First-principles data

Calculations on Bi1 Ca1 F6 Na1 [P3, No. 143] (wavelength: 355, thickness: 2000, diameter: 80, bias: 5, gap: HSE06, bands: semilocal, hole mobility: 0.5) with AMSET (on r2SCAN's bands) (remark: with an input set by hand) yield an electron mobility (μ$_e$) in the PD of 4.2 cm²/Vs.